Simulation summary

Formula, Symmetry, System, Functional, Remark, Result
CuTb3SiSe7, P63, "point defect V_Se, Wyckoff position 6c at (0.1, 0.58, 0.74), growth conditions giving the defect its lowest formation energy", r2SCAN with HSE06 band edges, further charges may be stable, charge-state +2 formation energy (E_F at the VB maximum) -0.06 eV; charge-state +1 formation energy (E_F at the VB maximum) 1.08 eV; charge-state 0 formation energy (E_F at the VB maximum) 1.71 eV
ordered Zr0.5Ti2.5Zn2, P4/mmm, -, r²SCAN, -, atomic volume 16.3 Å3/atom
AlV2C, R3m, -, r²SCAN, -, median phonon energy weighted by contribution to the resistivity at 77 K 28 meV
Mg3MoN4, Pmn21, (010) surface, r2SCAN+rVV10, -, VBM depth below vacuum 4.80 eV
Ti2GeO5, Imma, -, r2SCAN+U, -, magnetic moment 0.00 μB/atom
AgLaBaTe3, Cmcm, -, r2SCAN+rVV10, -, heat of formation -1.56 eV atom⁻¹
Ir2Rh2FeY2B4, Fmmm, -, r²SCAN, -, shear modulus G 118 GPa; elastic modulus (E) 298 GPa; transverse contraction ratio 0.26; mass density 10 g/cc; bulk modulus B 205 GPa; elastic anisotropy (universal index) 0.17
C14H12Cl2F3NO5, P1, -, r2SCAN+rVV10, -, energy above hull (E_hull) 264 meV atom⁻¹; cohesion energy 4.85 eV atom⁻¹; mass density 1.74 g/cc